DFT-r2SCAN predicts that RbHIF$_7$ in P$\bar{1}$ has an elastic constant (C11) of 26.2 GPa, an elastic constant (C12) of 10.8 GPa, an elastic constant (C13) of 12.9 GPa, an elastic constant (C22) of 29.9 GPa, an elastic constant (C23) of 12.1 GPa and an elastic constant (C33) of 28.8 GPa.
DFT-r2SCAN gives LaZn$_2$AlGe in P4/nmm an elastic constant (C11) of 149 GPa, an elastic constant (C12) of 35.5 GPa, an elastic constant (C13) of 58.2 GPa, an elastic constant (C33) of 137 GPa, an elastic constant (C44) of 58.1 GPa and an elastic constant (C66) of 54.3 GPa.
DFT-r2SCAN predicts that Y$_2$ScRh$_4$Ge$_3$ in P$\bar{4}$m2 has an elastic constant (C11) of 185 GPa, an elastic constant (C12) of 123 GPa, an elastic constant (C13) of 111 GPa, an elastic constant (C33) of 206 GPa, an elastic constant (C44) of 24.6 GPa and an elastic constant (C66) of 78.7 GPa.
r²SCAN+rVV10 predicts that AgBi$_2$Se$_3$Cl in P2$_1$/m has an elastic constant (C46) of -2.1 GPa.
DFT-r2SCAN gives Ni6AlB2 in Immm an elastic constant (C44) of 87.1 GPa, an elastic constant (C55) of 87.9 GPa and an elastic constant (C66) of 129 GPa.
DFT-r2SCAN predicts that TaNbGe in Pnma has an elastic constant (C44) of 120 GPa, an elastic constant (C55) of 87.3 GPa and an elastic constant (C66) of 155 GPa.
r²SCAN+rVV10 gives AgMgGaSe$_3$ in Cm an elastic constant (C44) of 19.3 GPa, an elastic constant (C55) of 16.9 GPa, an elastic constant (C66) of 9.0 GPa, an elastic constant (C15) of -0.5 GPa, an elastic constant (C25) of -4.2 GPa and an elastic constant (C35) of 7.7 GPa.
r²SCAN+U gives Ba$_3$Fe$_2$O$_6$ in I4/mmm an elastic constant (C11) of 159 GPa, an elastic constant (C12) of 110 GPa, an elastic constant (C13) of 59.5 GPa, an elastic constant (C33) of 174 GPa, an elastic constant (C44) of 44.0 GPa and an elastic constant (C66) of 94.0 GPa.
DFT-r2SCAN gives Y$_5$Mg in Cm an elastic constant (C44) of 27.4 GPa, an elastic constant (C55) of 15.5 GPa, an elastic constant (C66) of 25.6 GPa, an elastic constant (C15) of -8.9 GPa, an elastic constant (C25) of 10.6 GPa and an elastic constant (C35) of 0.3 GPa.
DFT-r2SCAN predicts that ZrAsO$_4$ in Cm has an elastic constant (C46) of -11.0 GPa.
DFT-r2SCAN predicts that Ca$_4$Ag$_3$Au in Pmm2 has an elastic constant (C44) of 23.5 GPa, an elastic constant (C55) of 16.2 GPa and an elastic constant (C66) of 23.2 GPa.
DFT-r2SCAN predicts that TaCrB$_3$ in Cmcm has an elastic constant (C11) of 485 GPa, an elastic constant (C12) of 140 GPa, an elastic constant (C13) of 139 GPa, an elastic constant (C22) of 547 GPa, an elastic constant (C23) of 74.6 GPa and an elastic constant (C33) of 603 GPa.